Computed values

According to r2SCAN meta-GGA, InPd2La (P6_3/mmc, hexagonal) has a cell volume V of 176.8 Å³ and a number of formula units Z of 2.
According to TM, ScTiNO2 (I212121) has a unit cell volume (20 atoms) of 217.2 Å³.
According to r2SCAN+rVV10, MgCaSrAs2 (Cmc2_1, orthorhombic) has a cell volume of 524.8 Å³ and a number of formula units Z of 4.
According to DFT (PBE), antiperovskite Fe3SnN (Pm-3m) has a volume of the unit cell of 59.00 Å³ and a number of atoms in the cell of 5.
According to r2SCAN meta-GGA, NaBaTiNbO6 (F-43m) has a unit cell volume of 500.8 Å³ and a number of formula units Z of 4.
According to LAK, Mg4PbSeTe4 (I4/mmm, tetragonal) has a cell volume of 560.3 Å³ and a number of formula units Z of 2.
At the PET-OMAD-S (machine-learned potential) level, InI (Fm-3m, cubic) shows a cell volume V of 311.6 Å³ and a number of atoms in the cell of 8.
At the r2SCAN+D3(BJ) level, PbGa2Br6 (R3, rhombohedral) shows a unit-cell volume (hexagonal axes) of 904.0 Å³ and a number of atoms in the cell of 27.